Within DFT (r2SCAN), trigonal SiCH2 (space group P3m1) is found to have a cell volume of 42.04 Å³, a number of atoms in the cell of 4 and a volume per atom of 10.51 Å³.

omeiite (OsAs2) (space group Pnnm) was studied in DFT (r2SCAN), where its cell volume (Z = 2) equals 102.5 Å³.

Li5Pt3 (space group R-3m) was studied in DFT (r2SCAN), where its cell volume (hexagonal axes) equals 318.2 Å³, its number of formula units Z equals 3 and its volume per atom equals 13.26 Å³.

Within GFN1-xTB (tight binding), zincblende aluminum arsenide is found to have a cell volume of 173.4 Å³ and a number of atoms in the cell of 8.

hexagonal Ta3V3SiGe2 (space group P-62m) was studied in hybrid DFT (HSE06), where its cell volume (Z = 1) equals 136.2 Å³.

monoclinic barium metaphosphate (space group C2/c) was studied in SevenNet-0 (machine-learned potential), where its cell volume (36 atoms) equals 475.7 Å³.

rhombohedral sodium gallate (space group R-3m) was studied in DFT (r2SCAN), where its cell volume (hexagonal axes) equals 122.4 Å³ and its number of formula units Z equals 3.

Within DFT-PBEsol, tetragonal ErMoO4 (space group I41/amd) is found to have a cell volume (Z = 4) of 344.2 Å³.

Within DFT (r2SCAN), rhombohedral Rh2AgSn4 (space group R-3m) is found to have a cell volume (hexagonal axes) of 445.4 Å³ and a number of atoms in the cell of 21.

Within r²SCAN+U, rhombohedral YCo(BO3)2 (space group R-3) is found to have a cell volume (hexagonal axes) of 291.9 Å³ and a number of atoms in the cell of 30.

Within DFT (r2SCAN), AgLiTa2S6 (space group Cmmm) is found to have a cell volume (20 atoms) of 401.8 Å³.

Y5Pb2O12 (space group C2/m) was studied in SevenNet-0 (machine-learned potential), where its cell volume (38 atoms) equals 558.3 Å³.